## ilmenite sodium antimonate
r²SCAN results
volume of the conventional unit cell (hexagonal axes, 30 atoms): 388.8 Å³

## BiGaO3 (Pnma)
r²SCAN+U+rVV10 results
volume of the conventional unit cell: 231.2 Å³
number of atoms in the cell: 20

## LaTa3W2MoS12 (#143)
r²SCAN+rVV10 results
volume of the conventional unit cell (Z = 1): 372.6 Å³
volume per atom: 19.61 Å³

## HfZrTi2O8 (#1)
GGA-PBEsol results
remark: doubtful: the pseudopotential, basis or grid may have caused an error
volume of the conventional unit cell (12 atoms): 129.5 Å³

## TaTi3Si2Ge2 (Pmmm)
BLYP results
volume of the conventional unit cell: 134.0 Å³
number of formula units Z: 1

## AuAlS2 (#122)
GGA-PBEsol results
volume of the conventional unit cell: 326.6 Å³
number of atoms in the cell: 16

## Pt5CdP (#123)
vdW-DF3-opt1 results
volume of the conventional unit cell (Z = 1): 109.5 Å³

## CsCl-type LaZn (Pm-3m)
CHGNet 0.3.0 (machine-learned potential) results
volume of the conventional unit cell (2 atoms): 53.03 Å³
volume per atom: 26.52 Å³

## HP3-silicon disulfide
r²SCAN results
volume of the conventional unit cell (12 atoms): 268.2 Å³

## SrCoRuO5 (#14)
r²SCAN results
volume of the conventional unit cell (Z = 4): 389.8 Å³

## ScRh2Sn2 (Pmmn)
r²SCAN results
volume of the conventional unit cell: 191.2 Å³
number of atoms in the cell: 10
volume per atom: 19.12 Å³

## hexagonal molybdenum phosphide
r²SCAN results
volume of the conventional unit cell (Z = 1): 28.83 Å³

## scandium(III) selenide (Sc2Se3) (#15)
GGA-PBEsol results
volume of the conventional unit cell: 464.0 Å³
number of atoms in the cell: 20

## SrPbO2 (#11)
r²SCAN results
volume of the conventional unit cell (8 atoms): 164.6 Å³

## hafnium disulfide (HfS2) (#186)
r²SCAN+rVV10 results
volume of the conventional unit cell: 135.9 Å³
number of atoms in the cell: 6

## MgNi6Si4 (#187)
r²SCAN results
volume of the conventional unit cell: 132.3 Å³
number of formula units Z: 1

## Bi3SbSeTe5 (#8)
GFN1-xTB (tight binding) results
volume of the conventional unit cell (Z = 2): 585.8 Å³

## Y4Ag2ZnAl (#166)
r²SCAN results
volume of the conventional unit cell (hexagonal axes, 24 atoms): 568.6 Å³
volume per atom: 23.69 Å³

## Ba2Al2GeSi (#187)
r²SCAN+rVV10 results
volume of the conventional unit cell: 167.1 Å³
number of formula units Z: 1

## BiSb2Te3 (#164)
r²SCAN+rVV10 results
volume of the conventional unit cell: 399.2 Å³
number of atoms in the cell: 12

## thallium tetrachloroaurate (TlAuCl4) (#15)
r²SCAN+rVV10 results
volume of the conventional unit cell (24 atoms): 649.2 Å³

## Hf3Te5 (#12)
r²SCAN+rVV10 results
volume of the conventional unit cell: 924.8 Å³
number of formula units Z: 4

## Zn3Rh2SnO8 (#12)
r²SCAN results
volume of the conventional unit cell: 316.1 Å³
number of formula units Z: 2

## Pr3Ru2O8 (P4/mmm)
r²SCAN results
volume of the conventional unit cell: 187.2 Å³
number of atoms in the cell: 13